Calculated properties

Crystal & Symmetry & System & Theory & Remark & Result \\
\hline
HfRh2Ni & P4/mmm & - & r2SCAN & - & min. optical phonon freq. at Γ (imag. as negative) 134.4 cm⁻¹ \\
Fe3Ni3Al2 & Pmmm & - & r²SCAN with spin–orbit coupling & - & spin magnetization 1.19 T \\
NiZnSn & F-43m & - & r2SCAN & - & DOS at the Fermi level 0.41 per eV per atom \\
C4H10Co2Cs2O12P4 & P2_1/c & - & r²SCAN+rVV10 shifted to the HSE06 gap & - & photon energy at which the direct absorption coefficient reaches 1 μm⁻¹ 5.34 eV; calculated absorption edge offset above Eg 0.02 eV; photon energy at which the direct absorption coefficient reaches 10 μm⁻¹ 6.99 eV; α_dir(589 nm) 0.00 per μm; photovoltaic efficiency limit of a 0.5 μm film from direct optical transitions 0.0 % \\
C18H12N4O4 & P-1 & - & r²SCAN with spin–orbit coupling & - & spin splitting of the valence band 0.00 meV; valence-band spin-splitting constant 0.00 eV Å; conduction-band spin splitting 0.00 meV; conduction-band spin-splitting constant α 0.00 eV Å \\
MgRh2PdB & P4/mmm & - & r2SCAN & - & imaginary part of the interband dielectric function at 3 eV 12; imaginary part of the interband dielectric function at 5 eV 5.3 \\
CsRbV2N4 & F-43m & - & r2SCAN & - & CBM effective mass 0.26 m0 \\
HgGa4Sb4Te & R3m & (0001) surface & r²SCAN+rVV10 & may be polar & E_surf 0.50 J/m² \\
Ga2AlInP4 & Cm & - & HSE06 & - & calculated band gap 1.25 eV \\
alpha-Al2O3 & - & defect pair of Ti substituting for Al and Ga substituting for Al (Ti_Al–Ga_Al) & HSE06 & some electrons of Ga_Al(-2) may be the host's own & pairing energy (energy released on pairing) for Fermi energy at the conduction band edge -0.57 eV \\
Mn2Zn6Ga & Fmmm & - & r2SCAN & - & principal EFG component Vzz at the Mn site 1.93 ×10²¹ V/m²; Mn-site field-gradient asymmetry parameter 0.50; abs(CQ) for Mn 15.4 MHz; highest nuclear quadrupole resonance frequency of manganese 4.42 MHz; principal EFG component Vzz at the Ga site 5.53 ×10²¹ V/m²; Ga-site field-gradient asymmetry parameter 0.49 \\
Sr2RhAu3Sn4 & P-4m2 & - & r2SCAN & - & Sn 5p electron count per atom (filled states) 3.1; Sn 5p-band center vs. EF (occupied states) -3.11 eV \\